- GaMgCa (space group P-62m): r²SCAN transition temperature T_c calculated with μ* set to 0.10 0.32 K, transition temperature T_c calculated with μ* set to 0.16 0.00 K
- CaSrNF (space group R3m), Co at the Ca position (Co_{Ca}): r2SCAN with HSE06 band edges (-/0) CTL above the VBM 2.28 eV, (-/0) CTL below the CBM 0.57 eV
- IrLaCaSr2 (space group P4/mmm): PBEsol elastic modulus C33 97.95 GPa, elastic modulus C44 15.78 GPa, Drude ħω_p (rms average over x, y and z) 2.862 eV, intraband plasma energy for polarisation parallel to the basal plane 2.925 eV, bare c-axis plasma frequency ω_p,c 2.732 eV, direction-averaged ρλ 25.43 10⁻¹⁶ Ω m²
- MnCuCe2S5 (space group Cmc2_1): r²SCAN EFG tensor eigenvalue V_zz for Cu 3.09 ×10²¹ V/m², η of the EFG at Cu 0.18, Cu quadrupolar coupling constant C_Q (absolute value) 16.4 MHz, Cu NQR frequency ν_NQR (highest line) 8.26 MHz, EFG tensor eigenvalue V_zz for Mn -2.70 ×10²¹ V/m², η of the EFG at Mn 0.27
- Re5Tb12C15 (space group P-62m): r²SCAN ρλ figure of merit along the worst transport axis 62.7 ×10⁻¹⁶ Ω m²
- C10H17NO (space group P-1): r2SCAN+rVV10 formation energy per atom -0.1 eV/atom
- Hg2Cd2SeS3 (space group C2): PET-MAD-S 1.6 (machine-learned potential) cell volume per atom 27 Å^3/atom
- rock-salt ScAs (space group Fm-3m), p-type carriers: HSE06+SOC thermopower S with 1e+18 carriers/cm³ at 900 K -15 μV K⁻¹, thermopower S with 1e+19 carriers/cm³ at 900 K -15 μV K⁻¹, thermopower S with 1e+20 carriers/cm³ at 900 K -13 μV K⁻¹, thermopower S with 1e+21 carriers/cm³ at 900 K 5 μV K⁻¹
- Al4Nb2Y (space group I4/mmm): r²SCAN modulus of rigidity 82 GPa, elastic modulus 200 GPa
- W2TeSe2S (space group P3m1): r2SCAN+rVV10 Se 4p PDOS per atom integrated over occupied states 4.2, normalized first moment of the occupied Se 4p projected density of states about the VBM -4.06 eV, S 3p PDOS per atom integrated over occupied states 4.3, normalized first moment of the occupied S 3p projected density of states about the VBM -4.75 eV
- Heusler Ru2TiSn (space group Fm-3m): r²SCAN E_hull 0.0 meV/atom, atomisation energy per atom 5.78 eV/atom, crystal density 10.02 g/cm^3, formation energy per atom including spin-orbit coupling -0.644 eV/atom
- SrF2(110) deposited on GaAs(110): r2SCAN+rVV10 work of interfacial separation 0.652 J m-2, shortest interatomic distance across the interface 2.03 Å, interfacial dipole shift -2.79 eV
- RhPd3La4 (space group Cm), ordered Cc structure: r²SCAN formation energy per atom -0.8 eV/atom
- Ga2AgCu2 (space group Cmmm): r²SCAN formation energy per atom 0.0 eV/atom
- Sr6CdSnB6O18 (space group R-3): r²SCAN incompressibility 85 GPa
- Sn3Ba4O10 (space group I4/mmm): r2SCAN shifted to the HSE06 gap refractive index extrapolated to infinite wavelength 1.98, optical permittivity ε_opt 3.91, real part of the complex refractive index at 589 nm 2.02, birefringence Δn at long wavelengths 0.017, double refraction for 589 nm light 0.019, Abbe coefficient 28
- ZnRuNiNb (space group F-43m): r²SCAN magnetization 0.15 T, degree of spin polarisation at the Fermi energy 12 %
- Hf2PdP2 (space group P63/mmc): r²SCAN absorption cross section per particle volume (C_abs/V) for a small sphere immersed in water, 400 to 700 nm 14 μm²/μm³, absorption cross section per particle volume (C_abs/V) for a small sphere immersed in water, 700 to 1350 nm 4.7 μm²/μm³
- CuInS2(110)/GaP(110) interface: r2SCAN+rVV10 with dielectric-dependent hybrid r2SCAN band edges (remark: this method missed its lab check) CBO (film relative to the substrate) -1.06 eV
- Ti3Pt4 (space group I4/mmm): HSE06 (remark: without LO-TO splitting) highest phonon wavenumber at q = 0 (without LO–TO splitting) 290 1/cm
- AgInS2O8 (space group C2/m), C at the O position (C_{O}), 4i site at (0.25, 0, 0.44), under the growth conditions most favorable for the defect: r2SCAN with HSE06 band edges defect formation energy at the valence band maximum (q = +2) 2.96 eV, defect formation energy at the valence band maximum (q = +1) 4.41 eV, defect formation energy at the valence band maximum (q = 0) 5.92 eV, defect formation energy at the valence band maximum (q = -1) 8.98 eV, defect formation energy at the valence band maximum (q = -2) 12.24 eV
- Co2Pd2Ni5, (100) film, about 10 Å thick (on the ordered crystal's own axes), with Fe for the outermost Co: PBEsol theoretical energy gap 0.0 eV
- FeBi25O39 (space group R3): r2SCAN+U m_e* in the ab plane 0.93 m0, effective electron mass in the c direction 0.85 m0
- GaCuNiCa2 (space group Imm2): r²SCAN Ni–Ga nearest-neighbor distance 2.42 Å, Cu–Ga nearest-neighbor distance 2.51 Å, Ca–Cu nearest-neighbor distance 3.02 Å
- Mn24Fe5 (space group Fmm2): r²SCAN (remark: the magnetic order is undecided) largest atomic magnetic moment 3.49 μ_B, magnetization 0.00 T, absolute spin polarisation at the Fermi level 0.00 %
- Au2Nb3 (space group I4/mmm): PBEsol+SOC median phonon energy weighted by contribution to the resistivity at 77 K 14 meV
- ZrHf3Ge4Sb4 (space group I4mm), under 3 GPa: PET-OMat-S (machine-learned potential) lowest zone-center optical phonon frequency (negative if imaginary) 79.00 1/cm
- PuTe2Se (space group Cmcm): r2SCAN+rVV10 Pu–Se nearest-neighbor distance 2.94 Å, nearest-neighbour Te–Te distance 3.02 Å
- RaSr3Ti4O12 (space group P4/mmm): HSE06 theoretical energy gap 3.3 eV
- LaCm3O4Cl4 (space group Amm2): r²SCAN E_hull 4 meV/atom, atomisation energy per atom 5.98 eV/atom, crystal density 8.13 g/cm^3, total magnetic moment 0.00 μB per formula unit, formation energy per atom including spin-orbit coupling -3.304 eV/atom
- Co8Si (space group I4/mmm): r²SCAN crystal density 8.50 g/cm^3, atomisation energy per atom 4.75 eV/atom, density of states at the Fermi level 0.61 per eV per atom
- Cs2AgBiCl6 double perovskite (space group Fm-3m), -0.75% biaxial strain in the (001) plane: PBEsol hole conductivity effective mass (directional harmonic mean) 0.378 m0, energy relative to the unstrained structure 0.697 meV/atom, average in-plane stress (tensile positive) -0.428 GPa